Computed values

MgMn2Te4 (Fd-3m) | r2SCAN+rVV10 | volume per atom: 28.6 Å^3/atom
CuScS2(11-20)/TiO2(110) [P42/mnm] interface | r2SCAN+rVV10 | work of separation W_sep: 1.14 J m-2 | minimum atom–atom distance between film and substrate: 2.06 Å | interfacial dipole energy: -0.01 eV
In6Sn4Sr (P-6m2) | DFT-r2SCAN | wavelength at the reflectance minimum: 580 nm | reflectance at the dip: 72 %
NbWZr2S8 (P3m1), at 0.5 GPa | DFT-PBEsol | average DOS within approximately ±0.4 eV of the Fermi level: 0.360 states/eV per atom
gallium monoxide (Immm) | DFT-r2SCAN | band gap pressure coefficient: 76.1 meV/GPa | theoretical band gap volume deformation potential: -8.19 eV | theoretical slope of the minimum direct gap vs. ln(V/V_0): -8.56 eV | bulk modulus of elasticity: 108 GPa
Ge2SiY3 (Cmcm), (0 1 0) facet | DFT-r2SCAN (remark: on (010), next to Si and Y) | r²SCAN co-adsorption energy of adjacent N2 fragments: -2.35 eV
Mo2Rh9Cu (P4/mmm) | DFT-r2SCAN | EFG tensor eigenvalue V_zz for Mo: 0.94 ×10²¹ V/m² | EFG asymmetry parameter η at the Mo site: 0.00 | absolute value of eQV_zz/h at the molybdenum nucleus: 0.498 MHz | highest NQR transition frequency for Mo: 0.149 MHz | EFG tensor eigenvalue V_zz for Cu: 1.18 ×10²¹ V/m² | EFG asymmetry parameter η at the Cu site: 0.00
Ca2O3V (P-3m1), gap: own, wavelength: 413, thickness: 200 | r2SCAN+U with independent particles and r2SCAN+U's gap | absorption coefficient at 413 nm: 3.63 per μm | photovoltaic efficiency limit for an absorber thickness of 200 nm: 6.7 % | high-frequency dielectric constant ε_∞ in the independent-particle approximation: 4.42
LaIrIn4 (Cmcm) | DFT-r2SCAN | free-carrier plasma frequency: 4.16 eV | root-mean-square Fermi velocity: 6.78 ×10⁵ m/s | ρ_0 × λ: 20.3 ×10⁻¹⁶ Ω m² | smallest intraband plasma frequency: 3.02 eV | plasma frequency along the direction where it is highest: 5.06 eV | ρλ along the most favorable axis: 13.5 ×10⁻¹⁶ Ω m²
ordered Y2Se1.5S1.5 (Pmc21) | rev-vdW-DF2 | theoretical bandgap: 0.66 eV
AgLaRh (Cmcm) | DFT-r2SCAN | real part of the dielectric function at 633 nm: -1.6 | dielectric loss factor ε″ at 633 nm wavelength: 19
ordered Zn0.5Hg0.5Te (P3m1), under biaxial strain of -1.5% in the (11-20) plane | WC | volume per atom: 31.5 Å^3/atom
Np2Pa2S7 (Cm) | DFT-r2SCAN | magnitude of the Pa spin magnetic moment with spin-orbit coupling: 0.65 μB | magnitude of the Np spin magnetic moment with spin-orbit coupling: 3.45 μB
FePdRhGe (F-43m) | SevenNet-0 (machine-learned potential) | min. optical phonon freq. at Γ (imag. as negative): 43.32 1/cm
Ca2N3Ta (Cmc21) | DFT-r2SCAN | ΔE_hull: 49 meV atom⁻¹ | E_coh: 5.85 eV/atom | mass density: 5.89 g/cc | formation energy per atom including spin-orbit coupling: -1.430 eV/atom
CrB-type PdZr | optB86b-vdW | mass density: 8.71 g/cc | energy relative to competing phases: -6 meV atom⁻¹ | N(E_F): 0.68 per eV per atom
LaO6TaTi (P6322), temperature: 300 | Boltzmann equation in PET-MAD, on a structure that the potential relaxed and DFT didn't | fractional contribution of the wave-like channel to κ_ph at T = 300 K from the BTE using a machine-learning potential (MLP): 19.79 % | fraction of the scattering of heat-carrying phonons arising from four-phonon (4ph) processes at 300 K in a Boltzmann transport calculation with a machine learning interatomic potential (MLIP): 16.8 % | phonon mean-free-path at a normalised accumulated thermal conductivity of 0.5 at 300 K (Peierls–Boltzmann equation, ML interatomic potential): 8.7 nm | BTE-calculated a-axis lattice thermal conductivity κ_L at T = 300 K using a machine learning potential (MLP): 2.51 W/mK | MLIP-BTE κ_l ∥ b at 300 K: 2.51 W/mK | c-axis lattice thermal conductivity at 300 K from the Boltzmann transport equation with a machine-learned potential: 2.13 W/mK
Au3Ba2Si (Pmm2) | DFT-r2SCAN | free-carrier plasma frequency: 3.06 eV | root-mean-square Fermi velocity: 4.41 ×10⁵ m/s | ρ_0 × λ: 25.2 ×10⁻¹⁶ Ω m² | smallest intraband plasma frequency: 2.25 eV | plasma frequency along the direction where it is highest: 3.95 eV | ρλ along the most favorable axis: 17.5 ×10⁻¹⁶ Ω m²
hexagonal monocalcium aluminate | DFT-r2SCAN (remark: signs depend on the cell's orientation) | ionic contribution to the Pockels coefficient r33: -0.79 pm/V | ionic contribution to the Pockels coefficient r51: -0.52 pm/V | ionic contribution to the Pockels coefficient r41: -0.37 pm/V | ionic contribution to the Pockels coefficient r13: -0.28 pm/V
CsOs(PO4)2 (P-3) | DFT-HSE06 | theoretical E_g (direct): 2.45 eV
InNaS2 (R-3m) | r2SCAN shifted to the HSE06 gap | RI (long-wavelength limit): 2.34 | high-frequency dielectric constant ε_∞: 5.45 | 589 nm refractive index: 2.45 | long-wavelength birefringence: 0.098 | birefringence (λ = 589 nm): 0.121 | Abbe number V_d: 16
VAgZn2 (P4/mmm) | DFT-PBEsol | min. optical phonon freq. at Γ (imag. as negative): 95.71 1/cm | phonon-limited basal-plane resistivity at 300 K: 17.56 μΩ-cm | phonon-limited electrical resistivity ρ_c at 300 K: 23.86 μΩ-cm | electron-phonon interaction constant lambda: 0.393 | electron mean free path λ (300 K): 6.330 nm
Mg2Sb4Sr3 (C2/m) | vdW-DF3-opt1 | average DOS within approximately ±0.2 eV of the Fermi level: 0.167 states/eV per atom
Ga7Se10 (R32), holes | DFT-HSE06 (remark: The holes are so heavy that they may hop rather than move in bands, which the calculation assumes) | 900 K Seebeck coefficient when doped to 1e+18 carriers per cubic centimeter: 752 uV/K | 900 K Seebeck coefficient when doped to 1e+19 carriers per cubic centimeter: 554 uV/K | 900 K Seebeck coefficient when doped to 1e+20 carriers per cubic centimeter: 355 uV/K | 900 K Seebeck coefficient when doped to 1e+21 carriers per cubic centimeter: 163 uV/K